Simulation summary

According to DFT (r2SCAN), CsLaMo2O8 (P-3m1) has a cell volume of 273.7 Å³ and a number of atoms in the cell of 12.
At the vdW-DF3-opt2 level, IBrCl2 (P-1) shows a unit cell volume of 249.5 Å³ and a number of atoms in the cell of 8.
At the TPSS level, ordered PbSe0.5Te0.5 (R-3m) shows a unit cell volume (hexagonal axes) of 769.3 Å³ and a number of atoms in the cell of 24.
According to EAM (force field), FePd (Pm-3m) (remark: not the ground state) has a cell volume V (2 atoms) of 26.29 Å³.